DFT results

CaZrO3–Ca0.5Ba0.5HfO3 heterointerface, (001) orientation, at the in-plane lattice constant of CaZrO3
functional: a dielectric-dependent hybrid + spin-orbit coupling
VBM of CaZrO3 relative to Ca0.5Ba0.5HfO3: 0.031 eV
calculated band gap Eg of CaZrO3: 6.155 eV
calculated band gap Eg of Ca0.5Ba0.5HfO3: 5.950 eV

CdS (P63mc), antisite S on the Cd sublattice, 2b site (1/3, 2/3, 0.17)
functional: r²SCAN+rVV10 with HSE06 band edges
double donor level (+2/+1) above Ev: 0.20 eV
double donor level (+2/+1) below Ec: 1.97 eV
donor level (+1/0) above Ev: 0.78 eV
donor level (+1/0) below Ec: 1.39 eV
acceptor level (0/-1) above Ev: 1.74 eV
acceptor level (0/-1) below Ec: 0.43 eV

SnN2F4 (P-1)
functional: r²SCAN+rVV10
NN N–N separation: 1.09 Å
shortest Sn–F bond length: 1.89 Å

Fe4B6O12S (Cm)
functional: r²SCAN+U
shortest B–O bond length: 1.47 Å
shortest Fe–O bond length: 2.00 Å
shortest Fe–S bond length: 2.32 Å

portlandite (Ca(OH)2), hole carriers
functional: HSE06 + spin-orbit coupling
900 K Seebeck coefficient when doped to 1e+18 carriers per cubic centimeter: 846 uV/K
900 K Seebeck coefficient when doped to 1e+19 carriers per cubic centimeter: 647 uV/K
900 K Seebeck coefficient when doped to 1e+20 carriers per cubic centimeter: 450 uV/K
900 K Seebeck coefficient when doped to 1e+21 carriers per cubic centimeter: 258 uV/K

CaFeNiGe2 (I-4m2)
functional: r2SCAN meta-GGA
EFG tensor eigenvalue Vzz for Ca: -1.03 ×10²¹ V/m²
EFG asymmetry parameter η at the Ca site: 0.00
magnitude of CQ(Ca): 1.02 MHz
maximum calcium nuclear quadrupole resonance (NQR) frequency: 0.218 MHz
EFG tensor eigenvalue Vzz for Fe: -2.07 ×10²¹ V/m²
EFG asymmetry parameter η at the Fe site: 0.00

ScGeSbO6 (P42nm), Sc-site Mg
functional: r²SCAN with HSE06 band edges
remark: further charges may be stable
ZPL energy for electron capture by the 0 charge state: 2.97 eV
relaxation energy for electron capture in charge state 0: 1.19 eV
average phonon energy ⟨ħω⟩ for electron trapping at a defect of charge 0: 58 meV
HR factor S, lower limit (e⁻ capture, charge state 0): 20.5
classical electron capture barrier ΔEb (initial charge 0): 0.67 eV
photoluminescence peak energy for radiative recombination of a conduction-band electron with the defect in charge state 0: 1.78 eV

Mn3WO6 (R-3)
functional: r²SCAN+U and HSE06
total (electronic + ionic) dielectric constant: 29.5

LaZnGa2Al4 (P4/mmm)
functional: HSE06 hybrid DFT
calculated band gap: 0.00 eV

Cd2HgZnTe4 (Pm)
functional: DFT (PBEsol)
CBM effective mass: 0.04 m₀

CaCu2GaAl (P4/nmm)
functional: r2SCAN meta-GGA
bare Drude plasma energy: 6.14 eV
lowest unscreened intraband plasma energy over electric-field directions: 5.03 eV
ħω of the lowest plasmon: 12.89 eV
−ε′/ε″ (633 nm): 1.3
percentage of solar radiation absorbed by an opaque slab: 23 %
light transmittance τv of a 10 nm layer: 32 %

Ba8Hf3Sb4O24 (I4/mmm)
functional: r2SCAN meta-GGA
EFG tensor eigenvalue Vzz for Ba: -3.54 ×10²¹ V/m²
EFG asymmetry parameter η at the Ba site: 0.30
magnitude of CQ(Ba): 20.2 MHz
maximum barium nuclear quadrupole resonance (NQR) frequency: 10.3 MHz